{"formula": "KLiSnSe2", "sg": "No. 12", "xc": "r2SCAN+rVV10", "volume [Å^3/atom]": 28.3}
{"formula": "ScGa2AlN4", "sg": "No. 65", "case": "(010) in-plane biaxial strain of +3%", "xc": "DFT (PBEsol)", "remark": "doubtful: two programs disagree under PBEsol", "lowest ω_opt(Γ) (< 0 if imaginary) [cm-1]": 94.88}
{"formula": "CrNbS5", "sg": "No. 11", "xc": "r2SCAN+rVV10", "volume [Å^3/atom]": 18.7}
{"formula": "Ga2AsP(112) [zincblende (110)] covered by Dy2O3(110)", "xc": "r2SCAN+rVV10", "ideal work of separation [J m⁻²]": 1.55, "d_min (film–substrate) [Å]": 1.90, "interface dipole [eV]": -2.51}